Task: estimate the r²SCAN result for tetragonal NiAg<sub>2</sub>Ba<sub>2</sub>O<sub>2</sub>Se<sub>2</sub> (I4/mmm).
Answer: volume of the conventional unit cell 356.0 Å³ and number of atoms in the cell 18

Task: estimate the GGA-PBEsol result for orthorhombic Cs<sub>2</sub>Sb (Pnma).
Answer: conventional cell volume (24 atoms) 1120 Å³

Task: estimate the r²SCAN result for trigonal CoOsBaO<sub>6</sub> (P312).
Answer: unit cell volume (9 atoms) 126.4 Å³

Task: estimate the GGA-PBE result for trigonal Al<sub>2</sub>GaN<sub>3</sub> (P3m1).
Answer: cell volume V 66.12 Å³ and number of atoms in the cell 6

Task: estimate the DFT-LDA result for RbBSe3 (P21/c).
Answer: unit cell volume 501.2 Å³ and number of atoms in the cell 20

Task: estimate the PBE+D3(BJ) result for WMoTe4 (P21/m).
Answer: volume of the conventional unit cell 293.3 Å³, number of formula units Z 2 and volume per atom 24.44 Å³

Q: What does r²SCAN give for HfNb2N (P4/nmm)?
A: The unit cell volume is 120.7 Å³ and the number of formula units Z is 2.

Q: What does r2SCAN+rVV10 give for tetragonal Al<sub>2</sub>LuLaO<sub>6</sub> (P4/mmm)?
A: The unit cell volume is 102.4 Å³ and the number of formula units Z is 1.

Task: estimate the r2SCAN+rVV10 result for trigonal SnGeAsP (P3m1).
Answer: volume of the unit cell 95.00 Å³, number of formula units Z 1 and volume per atom 23.75 Å³

Task: estimate the RPBE result for HfZr3N4 (P-6m2).
Answer: volume of the unit cell 98.21 Å³ and number of formula units Z 1

Task: estimate the r²SCAN result for DyCoSn (Pnma).
Answer: conventional cell volume (12 atoms) 250.3 Å³

Task: estimate the revPBE+D3 result for wurtzite mercury sulfide.
Answer: unit-cell volume (4 atoms) 102.4 Å³

Task: estimate the MS-PBEl result for rhombohedral Sn<sub>2</sub>Pb<sub>2</sub>S<sub>3</sub>Se (R3m).
Answer: cell volume V (hexagonal axes, 24 atoms) 641.1 Å³ and volume per atom 26.71 Å³

Q: What does r2SCAN+rVV10 give for monoclinic Sn<sub>2</sub>Au<sub>3</sub>Sb<sub>2</sub> (C2/m)?
A: The conventional cell volume (Z = 2) is 335.6 Å³ and the volume per atom is 23.97 Å³.

Q: What does r²SCAN give for orthorhombic Lu<sub>2</sub>Ba<sub>3</sub>O<sub>6</sub> (Cmce)?
A: The unit cell volume (Z = 4) is 791.6 Å³.

Q: What does PET-OMat-S (machine-learned potential) give for orthorhombic RuTiSi<sub>2</sub> (Pmn2<sub>1</sub>)?
A: The conventional cell volume is 111.9 Å³, the number of atoms in the cell is 8 and the volume per atom is 13.99 Å³.

Q: What does PBE+D3(BJ) give for orthorhombic TlKOSe (Pmm2)?
A: The cell volume V (Z = 1) is 110.1 Å³.

Task: estimate the r²SCAN result for monoclinic SnTi<sub>2</sub>MgSrO<sub>8</sub> (Cm).
Answer: unit cell volume (26 atoms) 327.9 Å³

Q: What does r²SCAN give for La2Mn2O3Se2 (I4/mmm)?
A: The volume of the unit cell is 323.6 Å³, the number of formula units Z is 2 and the volume per atom is 17.98 Å³.

Q: What does DFT-LDA give for chalcopyrite silver gallium telluride?
A: The unit cell volume (16 atoms) is 462.7 Å³ and the volume per atom is 28.92 Å³.

Q: What does GGA-PBEsol give for monoclinic PbGe<sub>4</sub>S<sub>2</sub>Te<sub>3</sub> (Cm)?
A: The cell volume (20 atoms) is 491.7 Å³ and the volume per atom is 24.58 Å³.

Q: What does GGA-PBEsol give for orthorhombic AlGa<sub>4</sub>P<sub>3</sub>Sb<sub>2</sub> (Imm2)?
A: The conventional cell volume is 466.9 Å³, the number of atoms in the cell is 20 and the volume per atom is 23.35 Å³.

Q: What does DFT-LDA give for MgZrIrIn (F-43m)?
A: The cell volume V is 276.0 Å³ and the number of atoms in the cell is 16.

Task: estimate the rSCAN result for cubic Hg<sub>3</sub>SnS<sub>4</sub> (P-43m).
Answer: cell volume 222.9 Å³, number of formula units Z 1 and volume per atom 27.86 Å³

Q: What does GGA-PBEsol give for tetragonal Ga<sub>2</sub>SrSiN<sub>4</sub> (I-42m)?
A: The cell volume V is 193.0 Å³ and the number of atoms in the cell is 16.

Task: estimate the GFN1-xTB (tight binding) result for Ge5Si (P3m1).
Answer: conventional cell volume 143.6 Å³, number of atoms in the cell 6 and volume per atom 23.94 Å³

Q: What does SevenNet-l3i5 (machine-learned potential) give for MgIr2Sn2 (P4/nmm)?
A: The cell volume V is 207.0 Å³, the number of atoms in the cell is 10 and the volume per atom is 20.70 Å³.

Task: estimate the r²SCAN result for monoclinic Cr<sub>5</sub>InSe<sub>8</sub> (Cm).
Answer: unit cell volume (28 atoms) 610.4 Å³ and volume per atom 21.80 Å³

Q: What does DFT-LDA give for WPt3 (P4/mmm)?
A: The volume of the conventional unit cell is 59.02 Å³ and the number of formula units Z is 1.

Task: estimate the r²SCAN result for Ni2Pt3Ag (P-3m1).
Answer: unit-cell volume (Z = 1) 85.92 Å³ and volume per atom 14.32 Å³

Task: estimate the DFT-LDA result for tetragonal In<sub>2</sub>Ir (I4/mcm).
Answer: volume of the conventional unit cell (Z = 4) 230.9 Å³

Task: estimate the PET-MAD-S 1.6+D3(BJ) (machine-learned potential) result for rhombohedral LiAgSb<sub>2</sub>F<sub>12</sub> (R-3m).
Answer: volume of the conventional unit cell (hexagonal axes, Z = 3) 813.5 Å³